LaIBrF (R3m); r2SCAN+rVV10; average Bader charge of La: 2.11 e; average Bader charge of I: -0.61 e; average Bader charge of Br: -0.68 e; average Bader charge of F: -0.82 e
trigonal rubidium lithium manganese hydride (Rb2LiMnH6) (P-3m1, No. 164); r2SCAN meta-GGA; average Bader charge of Rb: 0.81 e; average Bader charge of Li: 0.86 e; average Bader charge of Mn: 0.91 e; average Bader charge of H: -0.57 e
orthorhombic intermetallic Sr3RhZn2 (Pnma, No. 62); r2SCAN meta-GGA; average Bader charge of Sr: 1.22 e; average Bader charge of Rh: -1.58 e; average Bader charge of Zn: -1.05 e
rhombohedral intermetallic Rh2IrPt (R-3m, No. 166); r2SCAN meta-GGA; average Bader charge of Rh: 0.11 e; average Bader charge of Ir: -0.04 e; average Bader charge of Pt: -0.18 e
monoclinic Cm2BrCl5 (Pm, No. 6); r2SCAN+rVV10; average Bader charge of Cm: 2.06 e; average Bader charge of Br: -0.63 e; average Bader charge of Cl: -0.70 e
tetragonal lanthanum platinum gallium silicide (LaPtGa2Si) (I4mm, No. 107); r2SCAN meta-GGA; average Bader charge of La: 1.56 e; average Bader charge of Pt: -1.70 e; average Bader charge of Ga: 0.23 e; average Bader charge of Si: -0.32 e
orthorhombic intermetallic Ca2Pt3In5 (Cmc2_1, No. 36); r2SCAN meta-GGA; average Bader charge of Ca: 1.40 e; average Bader charge of Pt: -1.51 e; average Bader charge of In: 0.34 e
orthorhombic intermetallic Sr3Ga3Al2 (Pnma, No. 62); r2SCAN meta-GGA; average Bader charge of Sr: 1.29 e; average Bader charge of Ga: -1.59 e; average Bader charge of Al: 0.44 e
tetragonal yttrium iron cobalt boride (YFeCoB2) (I-4m2, No. 119); r2SCAN meta-GGA; average Bader charge of Y: 1.77 e; average Bader charge of Fe: -0.10 e; average Bader charge of Co: -0.28 e; average Bader charge of B: -0.70 e
Sr6FeRu2O12 (C2/m); r2SCAN+U; average Bader charge of Sr: 1.60 e; average Bader charge of Fe: 1.89 e; average Bader charge of Ru: 1.96 e; average Bader charge of O: -1.28 e
orthorhombic intermetallic Mg2Ag3Zn (Cmmm, No. 65); r2SCAN meta-GGA; average Bader charge of Mg: 1.56 e; average Bader charge of Ag: -1.09 e; average Bader charge of Zn: 0.15 e
triclinic C19H15NO2 (P-1, No. 2); r2SCAN+rVV10; average Bader charge of C: 0.12 e; average Bader charge of H: 0.10 e; average Bader charge of O: -1.24 e; average Bader charge of N: -1.31 e
hexagonal lanthanum platinum arsenide (LaPtAs) (P6_3/mmc, No. 194); r2SCAN meta-GGA; average Bader charge of La: 1.70 e; average Bader charge of Pt: -1.02 e; average Bader charge of As: -0.67 e
La2Ni4InSi3 (P-4m2); r2SCAN meta-GGA; average Bader charge of La: 1.53 e; average Bader charge of Ni: -0.58 e; average Bader charge of In: 0.15 e; average Bader charge of Si: -0.29 e
cubic silver palladium selenide (AgPd2Se4) (Fd-3m, No. 227); r2SCAN meta-GGA; average Bader charge of Ag: 0.31 e; average Bader charge of Pd: 0.33 e; average Bader charge of Se: -0.24 e
LaIrGa (P63/mmc); r2SCAN meta-GGA; average Bader charge of La: 1.56 e; average Bader charge of Ir: -1.61 e; average Bader charge of Ga: 0.05 e
Ba3Pt2Sb4 (C2/m); r2SCAN+rVV10; average Bader charge of Ba: 1.26 e; average Bader charge of Pt: -1.09 e; average Bader charge of Sb: -0.40 e
YScSb (I4/mmm); r2SCAN+rVV10; average Bader charge of Y: 1.47 e; average Bader charge of Sc: 0.81 e; average Bader charge of Sb: -2.28 e
orthorhombic intermetallic PrNiIn4 (Cmcm, No. 63); r2SCAN meta-GGA; average Bader charge of Pr: 1.38 e; average Bader charge of Ni: -0.66 e; average Bader charge of In: -0.18 e
orthorhombic intermetallic FeNi2Zn (Cmmm, No. 65); r2SCAN meta-GGA; average Bader charge of Fe: 0.38 e; average Bader charge of Ni: -0.31 e; average Bader charge of Zn: 0.24 e
Rb2NaZn2H5C4O14 (P21/c); r2SCAN+rVV10; average Bader charge of Rb: 0.90 e; average Bader charge of Na: 0.89 e; average Bader charge of Zn: 1.41 e; average Bader charge of H: 0.64 e; average Bader charge of C: 2.36 e; average Bader charge of O: -1.30 e
monoclinic intermetallic NiPdGa (Cm, No. 8); r2SCAN meta-GGA; average Bader charge of Ni: -0.06 e; average Bader charge of Pd: -0.48 e; average Bader charge of Ga: 0.54 e
hexagonal intermetallic Mg6PdBi2 (P-62m, No. 189); r2SCAN meta-GGA; average Bader charge of Mg: 1.47 e; average Bader charge of Pd: -4.23 e; average Bader charge of Bi: -2.29 e
trigonal mercury indium neptunium iodide (HgInNpI6) (P312, No. 149); r2SCAN+U; average Bader charge of Hg: 0.00 e; average Bader charge of In: 1.23 e; average Bader charge of Np: 1.86 e; average Bader charge of I: -0.51 e
Mg6HgPb2 (P-62m); r2SCAN meta-GGA; average Bader charge of Mg: 1.45 e; average Bader charge of Hg: -3.63 e; average Bader charge of Pb: -2.54 e
monoclinic CaGd2B10O19 (C2, No. 5); r2SCAN meta-GGA; average Bader charge of Ca: 1.65 e; average Bader charge of Gd: 2.29 e; average Bader charge of B: 2.43 e; average Bader charge of O: -1.61 e
Fe6AlGe (P4/mmm); r2SCAN meta-GGA; average Bader charge of Fe: -0.19 e; average Bader charge of Al: 1.53 e; average Bader charge of Ge: -0.42 e
hexagonal intermetallic ErHg3 (P6_3/mmc, No. 194); r2SCAN meta-GGA; average Bader charge of Er: 1.67 e; average Bader charge of Hg: -0.56 e
hexagonal intermetallic SmPdZn (P-62m, No. 189); r2SCAN meta-GGA; average Bader charge of Sm: 1.49 e; average Bader charge of Pd: -1.30 e; average Bader charge of Zn: -0.19 e
rhombohedral intermetallic Ba2Pd6ZnIn (R-3, No. 148); r2SCAN meta-GGA; average Bader charge of Ba: 1.29 e; average Bader charge of Pd: -0.54 e; average Bader charge of Zn: 0.24 e; average Bader charge of In: 0.40 e
rhombohedral intermetallic Li8Hg2In (R-3m, No. 166); r2SCAN meta-GGA; average Bader charge of Li: 0.85 e; average Bader charge of Hg: -2.05 e; average Bader charge of In: -2.66 e
tetragonal Cs2GeI2Br2 (I4/mmm, No. 139); r2SCAN+rVV10; average Bader charge of Cs: 0.83 e; average Bader charge of Ge: 0.91 e; average Bader charge of I: -0.66 e; average Bader charge of Br: -0.63 e